Simulation summary

Formula; Symmetry; Theory; Unit cell volume (48 atoms) [Å³]
SiGeO4; C2/c; r²SCAN; 594.6